With LDA, we obtain for NbAgO3 [R-3] a volume of the unit cell (hexagonal axes, Z = 6) of 380.3 Å³. Calculations on β-PtTi with PBEsol yield a volume of the unit cell of 30.93 Å³ and a number of formula units Z of 1. Calculations on NiCoPtSi6 [Imm2] with r²SCAN yield a volume of the unit cell (18 atoms) of 246.7 Å³. Calculations on FeNi [P4mm] with MACE-MPA-0 (machine-learned potential) yield a volume of the unit cell (8 atoms) of 91.46 Å³.